La<sub>7</sub>YNb<sub>24</sub>O<sub>72</sub> [P1, No. 1]; r2SCAN; volume of the unit cell: 1452 Å³; number of atoms in the cell: 104